First-principles data

| formula | symmetry | theory | result | experiment |
|---|---|---|---|---|
| Sc2WO6 | P42/mnm | r²SCAN with independent particles and HSE06's gap, at long wavelengths | Δn(ω→0) in the IPA 0.087; zero-frequency IPA refractive index n(0) 2.20 | - |
| KTe6YZr2 | P-31m, trigonal | an independent-particle absorption spectrum (r²SCAN, shifted to HSE06's gap) | Δn(ω→0) in the IPA 0.708; polarization anisotropy of the absorption onset 0.53 eV; zero-frequency IPA refractive index n(0) 2.99; ε∞ (IPA) 8.92; photovoltaic efficiency limit for an absorber thickness of 100 nm 14.7 %; calculated offset of the absorption edge above Eg 0.59 eV | - |
| HP-bismuth sesquioxide | - | r²SCAN with independent particles and HSE06's gap, at long wavelengths | Δn(ω→0) in the IPA 0.033; zero-frequency IPA refractive index n(0) 2.42 | Bi2O3 (P21/c): refractive index 2.45 (at 589 nm) |
| scheelite-type lithium yttrium double molybdate | I-4, tetragonal | r²SCAN with independent particles and HSE06's gap, at long wavelengths | Δn(ω→0) in the IPA 0.072; zero-frequency IPA refractive index n(0) 2.10 | - |